First-principles data

Formula; Symmetry; Case; Method; Remark; Result; lab value
Nb2AlC MAX phase; P6_3/mmc; uniaxially strained by +1.2% along [0001]; PBE; -; volume 14.7 Å^3/atom; -
Li3H2F; Cmcm; -; DD-r2SCANH; -; smallest vertical gap relative to the band gap E_g, both from DD-r2SCANH 0.51 eV; -
RbTi2F7; P4/mmm; -; r2SCAN+U; -; "mass per unit volume 3.18 g cm⁻³; energy above the lowest-energy combination of other phases 23 meV atom⁻¹"; -
LiPt2O4; C2/c; -; r2SCAN; -; "mass per unit volume 8.90 g cm⁻³; energy above the lowest-energy combination of other phases 146 meV atom⁻¹; cohesive energy 4.33 eV per atom"; -
Ni3O; P6_322; -; PBE; -; "DOS within ~0.2 eV of E_F 1.305 states/eV per atom; spin polarization P close to the Fermi level -56.70 %; largest local spin magnetic moment μ_spin 0.775 μ_B"; -
ScUO4; R-3m; -; r2SCAN; -; E_f -3.63 eV per atom; -
Zn2InGe2As5; C222_1; -; r2SCAN+rVV10; -; "mass per unit volume 5.44 g cm⁻³; energy above the lowest-energy combination of other phases 17 meV atom⁻¹; cohesive energy 3.17 eV per atom"; -
lithium metaborate (LiBO2); Iba2; without spin polarization; r2SCAN+rVV10; -; E_f -2.55 eV per atom; LiBO2 (P21/c): formation enthalpy = -246.7 kcal/mol (298 K)
LaBiO2I2; P4mm; sheet, 2 layers; SevenNet-0+D3(BJ) (machine-learned potential); -; cleaving energy 0.33 J/m²; -
LuSF; P4/nmm; -; HSE06; -; calculated band-gap energy 2.33 eV; -
LuMgIn2; Cmcm; -; r2SCAN; -; E_f -0.38 eV per atom; -
FrSrSb; P4/nmm; -; r2SCANh; -; E_f -1.00 eV per atom; -
lithium calcium silicate (Li2CaSiO4); Pmc2_1; -; r2SCAN; -; electronic contribution to the dielectric constant from r2SCAN 2.85; -
LiTaS3; Cmcm; -; r2SCAN; -; volume 18.1 Å^3/atom; -
boron arsenide (BAs); P6_3/mmc; ultrathin sheet, layer count 2; LDA; doubtful: the reference from which the result counts may be unsound; cleaving energy 0.15 J/m²; -
ZnNi2F6; P4_2/mnm; -; HSE06; -; calculated smallest direct band-gap energy E_g,dir 5.99 eV; -